Computed values

crystal	symmetry	theory	result
IrRbSe2	R3m	SevenNet-l3i5 (machine-learned potential)	volume of the conventional unit cell (hexagonal axes, Z = 3) 301.7 Å³
Ga5N3P2	R-3m	DFT (PBEsol)	cell volume V (hexagonal axes) 361.4 Å³; number of formula units Z 3
SeZr	I41md	r2SCAN+rVV10	unit-cell volume (8 atoms) 159.7 Å³
tetragonal AsCu3S4	-	r2SCAN+rVV10	unit cell volume (Z = 2) 286.1 Å³
scandium(III) selenide	Pnma	hybrid DFT (HSE06)	unit cell volume (20 atoms) 428.7 Å³
Ga2IrPdSr	P4/nmm	DFT (r2SCAN)	unit-cell volume (Z = 2) 194.3 Å³
α-tungsten monoboride	-	DFT (PBE)	volume of the conventional unit cell (16 atoms) 167.6 Å³
CrLaO6Te	P-31c	MACE-MPA-0 (machine-learned potential)	unit cell volume (Z = 2) 246.8 Å³
RhRuTa	P63/mmc	hybrid DFT (HSE06)	unit cell volume 89.27 Å³; number of atoms in the cell 6
Fe3Co2Pt4	C2/m	DFT (PBEsol)	cell volume 234.4 Å³; number of formula units Z 2
Pd2AgSn	Fm-3m	LAK	volume of the conventional unit cell 289.2 Å³; number of atoms in the cell 16
AsRbSn	R3m	DFT (PBEsol)	volume of the unit cell (hexagonal axes) 296.9 Å³; number of formula units Z 3